DFT results

With LDA+SOC, we obtain for a 2D sheet of GeSSe (constrained to the SnSSe lattice) (remark: doubtful) a conduction band minimum below the vacuum level of 6.50 eV.

Calculations on Pm-3m MgPd(110) on F-43m CdS(110) with r2SCAN+rVV10 (remark: this method failed a lab check: work of separation) yield an ideal work of separation of 1.15 J m⁻².

Calculations on a sulfur-for-nitrogen substitution in orthorhombic Zr$_{3}$O$_{3}$N$_{2}$ [Cmcm] with DD-RSH-CAM yield a (+/−) level relative to the valence band maximum of 4.19 eV, a (+/−) level's depth below the conduction band minimum of 0.62 eV, a (−/3−) level relative to the valence band maximum of 4.24 eV and a (−/3−) level's depth below the conduction band minimum of 0.57 eV.

Calculations on a (0 1 0) slab of orthorhombic Ca$_{2}$MgCrN$_{4}$ [Pmn2$_{1}$] (top layer Ca$_{2}$N$_{2}$, then MgCr, from the bulk band edges) with HSE06 yield a surface ionization potential (IP) of 3.67 eV.

With TM, we obtain for tetragonal MgGa$_{2}$SnN$_{4}$ [I$\bar{4}$2m] a theoretical VBM–CBM gap of 1.26 eV.

Calculations on triclinic K$_{4}$SnO$_{4}$ [P$\bar{1}$] with r2SCAN yield a shear modulus G of 16 GPa and a modulus of elasticity in tension of 41 GPa.

With r2SCAN, we obtain for orthorhombic ZrNb$_{14}$W [Cmmm] a mean Bader effective charge Q$_{B}$ of Zr of 0.85 e, a mean Bader effective charge Q$_{B}$ of Nb of 0.02 e and a mean Bader effective charge Q$_{B}$ of W of -1.12 e.

Calculations on TaNbNi [Ima2] with r2SCAN yield an electronic DOS at the Fermi energy of 1.02 per eV per atom.